Calculated properties

Calculations on the (010) surface of IrGe [Pnma] with r2SCAN yield a work function of 4.8 eV. Calculations on the (110) surface of NbNiCuAl [F-43m] (6.3 Å film) with PBEsol yield a work function of 4.6 eV. Calculations on a (110)-oriented surface of Hf₂MoPd [Fm3̄m] (t_film = 4.6 Å) with HSE06 (remark: doubtful) yield a work function of 4.1 eV. Calculations on a (112̄0)-oriented surface of Chevrel-phase Mo₃S₄ with r2SCAN yield a work function of 5.5 eV. Calculations on a (001)-oriented surface of YRu₂Si₂ [I4/mmm] (outermost layer a half layer of Y, subsurface Si) with r2SCAN yield a work function of 2.4 eV. Calculations on a (301)-oriented surface of Co₈Zn [I4/mmm] (outermost layer Co₈Zn, subsurface Co₈Zn) with r2SCAN yield a work function of 5.0 eV. With r2SCAN, we obtain for the (110) surface of PrSn2 [Cmmm] (ending in Sn over Pr) a work function of 3.9 eV. Calculations on a (331)-oriented surface of cubic Laves phase ZrCr₂ (ISPIN = 1) with PBEsol yield a work function of 3.7 eV. With r2SCAN, we obtain for a (001)-oriented surface of KRh₂P₂ [I4/mmm] a work function of 1.1 eV. Calculations on a (100)-oriented surface of Cr3Si-type Nb₃Al (outermost layer a half layer of Nb, subsurface Nb₂Al) with r2SCAN yield a work function of 3.9 eV. With r2SCAN+rVV10, we obtain for a (211)-oriented surface of PbTe [Pm3̄m] (outermost layer PbTe, subsurface PbTe) a work function of 4.4 eV. In the lab, PbTe (cubic, Fm-3m) shows a work function of 5 eV (298 K). Calculations on a (110)-oriented surface of Ti₃Rh₂Pd [P4/mmm] (t_film = 4.1 Å) with PBEsol yield a work function of 4.2 eV. With r2SCAN, we obtain for a (100)-oriented surface of Hf₂PdSi₂ [C2/m] (t_film = 8.9 Å) a work function of 4.1 eV. With r2SCAN, we obtain for a (131)-oriented surface of PrNiSi₂ [Cmcm] (ISPIN = 1) a work function of 3.7 eV. Calculations on a (110) thin film of CaY₂Ru (approximately 10 Å thick, indexed in the ordered unit cell, with Ba on the outermost Ca sites) with vdW-DF3-opt1 yield a work function of 2.8 eV. Calculations on a sheet of WSnSeS3 with SOGGA (remark: doubtful) yield a work function of 5.3 eV. Calculations on a (101̄0)-oriented surface of BaAlGe [P6̄m2] (outermost layer a half layer of Ba, subsurface Al) with r2SCAN yield a work function of 2.4 eV. With r2SCAN, we obtain for a (102)-oriented surface of CeMo₂Si₂C [P4/mmm] a work function of 3.9 eV. Calculations on the (0001) surface of ScMn6Ge6 [P6/mmm] (ending in Ge over 3 Mn) with r2SCAN yield a work function of 4.6 eV. Calculations on a (403̄)-oriented surface of Co₂PdNb₄S₁₂ [C2/m] (ISPIN = 1) with r2SCAN yield a work function of 6.0 eV. Calculations on the (10-10) surface of ZrPd4Al3 [R-3m] (3.8 Å film) with HSE06 yield a work function of 3.8 eV. With r2SCAN, we obtain for a (0001)-oriented surface of ZnSc₈Hf₆N₁₅ [R3̄m] a work function of 4.2 eV. Calculations on a (131)-oriented surface of Ni₂Ir [Cmcm] with r2SCAN+rVV10 yield a work function of 5.3 eV. Calculations on a (100)-oriented surface of PtCu₃ [Pm3̄m] (outermost layer 2 Cu, subsurface PtCu) with r2SCAN yield a work function of 4.6 eV.